First-principles data

Y2CoNiC (space group P4/mmm) by DFT-r2SCAN => nearest neighbours (Co–C) 1.78 Å, nearest neighbours (Y–C) 2.46 Å, nearest neighbours (Y–Ni) 3.03 Å
iridium(III) sulfate (Ir2(SO4)3) (space group R-3, #148) by DFT-r2SCAN => bulk over shear modulus 1.96, longitudinal sound speed 5.03 km/s, transverse sound speed 2.77 km/s, mean sound speed 3.09 km/s, Debye temperature 396 K, minimum lattice thermal conductivity 1.1 W/(m K)
ZnGe2I6 (space group Cm), Ga on Ge's site by the study of a defect (r2SCAN, against HSE06's band edges) => dopant's formation energy in mid-gap 0.68 eV
Mn5Si (space group P-62m), neutral Si-on-Mn antisite (next to 10 Mn and 2 Si), 36-atom cell by DFT-r2SCAN => density of states within about 0.4 eV of the Fermi level 0.935 states/eV per atom
AuBaSeF (space group Cmme, #67) by r2SCAN with spin–orbit coupling => undoped Seebeck coefficient (a, 900 K) 631 μV/K, undoped Seebeck coefficient (b, 900 K) -109 μV/K, undoped Seebeck coefficient (c, 900 K) -1247 μV/K
Ba4O3 (space group P-43m, #215) by HSE06 with spin–orbit coupling => undoped Seebeck coefficient (300 K) -236 μV/K, undoped Seebeck coefficient (600 K) -118 μV/K, undoped Seebeck coefficient (900 K) -66 μV/K
copper(II) aluminate (CuAl2O4) (space group I41/amd, #141), Mn_Cu, 1 in 4 by DFT-PBEsol => lattice constant a 5.730 Å, lattice constant c 8.079 Å, mean distance from the doped site to its 4 nearest neighbours 1.928 Å, change in volume per atom 0.611 %
CdZnCsBO3Cl2 (space group R3, #146) by DFT-PBEsol => volume 24.4 Å³/atom